Within dielectric-dependent PBE0, amorphous Al0.5Y0.5O1.29N0.14 on 4H-SiC (remark: a learned potential made the glass) is found to have a calculated insulator gap of 5.48 eV.
Within dielectric-dependent PBE0, the a-Ta2Zr2O9/Ge7Sn interface (remark: a learned potential made the glass; this method failed its lab check) is found to have a calculated insulator gap of 5.552 eV.
the a-La0.6Tm0.4O1.5/4H-SiC interface was studied in dielectric-dependent PBE0 (remark: a learned potential made the glass; 4f levels left out), where its calculated insulator gap equals 5.380 eV.
the a-Hf0.9Sr0.1O1.16N0.5/GaN interface was studied in dielectric-dependent PBE0 (remark: a learned potential made the glass), where its calculated insulator gap equals 4.226 eV.
Within dielectric-dependent PBE0, the a-LaO0.91N0.39/InSb interface (remark: a learned potential made the glass; this method failed its lab check) is found to have a calculated insulator gap of 2.800 eV.
amorphous Nb0.8B0.2O2.3 on GaN was studied in dielectric-dependent PBE0 (remark: a learned potential made the glass), where its calculated insulator gap equals 5.127 eV.
amorphous Si0.9Al0.1O1.95 on InAs was studied in dielectric-dependent PBE0 (remark: a learned potential made the glass; this method failed its lab check), where its calculated insulator gap equals 9.318 eV.
the a-Ta0.6B0.4O2.1/4H-SiC interface was studied in dielectric-dependent PBE0 (remark: a learned potential made the glass), where its calculated insulator gap equals 6.446 eV.
Within dielectric-dependent PBE0, the a-Be0.6Ti0.4O1.4/GaN interface (remark: a learned potential made the glass) is found to have a calculated insulator gap of 5.262 eV.